Computed values

1. Ti5Pd [P4/mmm]: PET-OMAD-S (machine-learned potential) (remark: doubtful: it relaxed to a cell whose proportions differ from the given one's by over 8%) volume of the unit cell 96.68 Å³, number of formula units Z 1, volume per atom 16.11 Å³